tetragonal Y₂MnIr₄Si₃ in No. 115
functional: DFT-r2SCAN
highest spin moment in any atom-centred sphere: 3.36 Bohr magnetons

cubic TaCo₂Zn in No. 225
functional: DFT-r2SCAN
highest spin moment in any atom-centred sphere: 1.27 Bohr magnetons